Q: What does r²SCAN+U give for CaMnO2 (P4/mmm)?
A: The energy above the convex hull is 42 meV per atom and the density ρ is 4.27 g cm⁻³.

Task: estimate the r2SCAN result for a B_Be-Li_Be pair in wurtzite BeO (#186).
Answer: lowest obtained energy ΔE_min at 3.8 Å defect spacing and charge 0, measured from the closest-pair configuration 0.29 eV

Q: What does r2SCAN give for CsZnAlF6 (#74)?
A: The b-axis hole effective mass is 1.3 m_e, the hole effective mass along the a axis is 9.0 m_e and the m_h* (∥ c) is 11 m_e.

Q: What does HSE06 give for Zr15VO32 (P1)?
A: The high-frequency dielectric constant ε_∞ is 4.58, the RI is 2.14, the birefringence δ is 0.067, the sub-gap reflectivity R is 0.132 and the electronic polarizability is 73.2 Å³ per formula unit.

Q: What does HSEsol give for Ti (#191)?
A: The wavenumber of the lowest-lying optical phonon at the Brillouin zone centre (negative if imaginary) is 132.6 cm⁻¹.

Q: What does r2SCAN give for TaZrMn4 (#216) (remark: doubtful)?
A: The enthalpy of formation is 0.0 eV per atom.

Task: estimate the r²SCAN with HSE06 band edges result for a vanadium substitutional on Ta in hexagonal perovskite Ba5Ta4O15 (Wyckoff 2c, x = 0, y = 0, z = 0.31).
Answer: ZPL of the conduction-band-to-defect transition (initial charge state +3) 3.78 eV, reorganization energy for electron capture by the q = +3 defect 1.15 eV, avg. phonon energy (e⁻ capture at q = +3) 83 meV, lower limit on the Huang–Rhys factor for electron capture by a center of charge +3 13.8, classical barrier height E_b for radiationless electron capture at defect charge +3 1.51 eV and peak photon energy emitted if electron capture by the +3 charge state is radiative 2.63 eV

In experiments on unstrained GeSe2 (phase not stated), the refractive index is 2.83 (at 589 nm, middle principal value).
Q: What does r2SCAN give for GeSe2 (#20) (lattice fixed to that of SiSe2)?
A: The wavenumber of the lowest-lying optical phonon at the Brillouin zone centre (negative if imaginary) is -46.95 cm⁻¹, the ⟨ε_∞⟩ is 7.409 and the direction-averaged n(0) is 2.722.

Q: What does r2SCAN give for CuInF5 (#15)?
A: The C46 is -7.7 GPa.

Q: What does r²SCAN+SOC give for the point defect V_Hf (q = 0) in Ca2HfIr3 (#194) (supercell size: 36 atoms, reference: pure elements) (remark: doubtful: it includes the strain energy of another functional's geometry)?
A: The defect formation energy is 3.6 eV.

Q: What does r²SCAN+rVV10 give for the (011) surface of Sn(SCN)F (Pnma) (ending in Sn over NF)?
A: The direction-averaged surface stress (tensile positive) is 0.0 N/m.

Task: estimate the HSE06 result for TlPO4 (#62).
Answer: theoretical min. direct gap 3.03 eV and theoretical band gap with SOC 2.86 eV

Q: What does HSE06 give for RbTaSCl4 (#5) (biaxially strained by +2% in the (010) plane, cell otherwise fixed)?
A: The theoretical E_gap is 3.5 eV.

Q: What does r²SCAN+rVV10 give for ordered Hg0.75Cd0.25Se (#31)?
A: The Δa/a (%) per 1% ΔV/V is 0.34, the axial strain ε_b (%) at a volume strain of 1% is 0.35 and the percent change in lattice parameter c per 1% change in volume is 0.31.

Q: What does r2SCAN give for BeSeO3·H2O (P212121)?
A: The C11 is 32.2 GPa, the C12 is 5.0 GPa, the C13 is 27.9 GPa, the C22 is 83.2 GPa, the C23 is 9.8 GPa and the C33 is 70.6 GPa.

Task: estimate the r²SCAN+rVV10 result for CsAgPtBr6 (#149).
Answer: m_h (∥ ab) 11 m_e and m_h* (∥ c) 15 m_e

Q: What does r2SCAN give for Rh5Zn2Al (#139)?
A: The unsigned quadrupole coupling constant (QCC) of Al is 1.59 MHz and the highest Al NQR frequency is 0.476 MHz.

In the lab, NbB2 (C32, hexagonal, P6/mmm) shows a resistivity of 12 μΩ cm. In the lab, NbB2 (P6/mmm) shows a resistivity of 32 μΩ cm (300 K).
Q: What does r2SCAN give for NbB2 (#141)?
A: The a-axis resistivity at 300 K is 9.2 μΩ·cm and the ρ_c(300 K) is 10 μΩ·cm.

Task: estimate the r²SCAN and PBEsol+U result for NiFeSe4 (P21/c).
Answer: highest LO frequency of the IR-active modes 295 cm⁻¹

Task: estimate the r2SCAN result for DyMoB4 (#55).
Answer: average Bader volume per Dy atom 13.8 Å^3, average Bader volume per Mo atom 13.1 Å^3 and average Bader volume per B atom 9.1 Å^3

Task: estimate the r²SCAN+rVV10 result for AlSe (#12).
Answer: in-plane conduction-band effective mass 0.80 m_e, electron density-of-states effective mass 2.1 m_e, effective conduction band density of states (300 K) 7.4e+19 per cm³, splitting between the lowest and second-lowest conduction bands 0.03 eV, valence-band hole effective mass 1.2 m_e and effective hole mass in the layer plane 1.7 m_e

Task: estimate the r²SCAN+rVV10 result for C4H6Cl4Cu4N4 (#14).
Answer: hole effective mass at 5° from the c axis 3.9 m_e, m_h at 5° to the (100) plane normal 4.8 m_e and b-axis hole effective mass 5.1 m_e

Task: estimate the r²SCAN+rVV10 result for C12H11NO7 (#2).
Answer: nearest-neighbour C–H distance 1.08 Å, nearest-neighbour C–O distance 1.21 Å, nearest-neighbour O–N distance 1.23 Å and minimum C–C interatomic distance 1.38 Å

Task: estimate the r²SCAN+rVV10 with HSE06 band edges result for O on As's site in Rb2Zn2AsP (P-6m2) (remark: further charges may be stable).
Answer: (-/+) CTL above the VBM 1.00 eV and (-/+) CTL below the CBM 0.18 eV

Q: What does LDA give for the (100) surface of CoAgAl2 (#119) (5.5 Å thick layer)?
A: The workfunction is 4.7 eV.

Task: estimate the r²SCAN+rVV10 result for CdSbAt (P21/m).
Answer: ∂E_g/∂p 413 meV/GPa, theoretical V(dE_g/dV) -5.33 eV, theoretical slope of the minimum direct gap vs. ln(V/V_0) -5.33 eV and inverse volume compressibility 12.9 GPa

Task: estimate the r²SCAN+rVV10 result for amorphous Ge25Te40Se35 (remark: a learned potential made the glass).
Answer: static dielectric constant ε_0 15.6

Q: What does HISS give for V2Au (#12)?
A: The mean atomic volume is 14 A^3/atom.

Task: estimate the PBEsol result for NaBiTi2O6 (#99).
Answer: mean atomic volume 12 A^3/atom

Task: estimate the r2SCAN result for FeNiGe (P63/mmc).
Answer: mean Bader charge on iron atoms 0.44 e, mean Bader charge on nickel atoms -0.31 e and mean Bader charge on germanium atoms -0.13 e

Task: estimate the r²SCAN+U result for MgCrF5 (P212121).
Answer: theoretical E_gap 3.6 eV

Q: What does r²SCAN+rVV10 give for K2NaRuCl6 (C2/m)?
A: The total magnetic moment per atom is 0.1 μB/atom.